DFT results

HISS gives Hf2AlN (C2/m) a conventional cell volume of 124.9 Å³ and a number of formula units Z of 2. PBE+D3(BJ) gives rhombohedral CrSiTe3 (No. 148) a unit-cell volume (hexagonal axes, Z = 6) of 784.9 Å³ and a volume per atom of 26.16 Å³. PBE predicts that monoclinic NaBiO2 (No. 15) has a unit cell volume of 257.1 Å³, a number of formula units Z of 4 and a volume per atom of 16.07 Å³. r2SCAN+rVV10 gives La3AlC (Pm-3m) a volume of the conventional unit cell (Z = 1) of 140.6 Å³.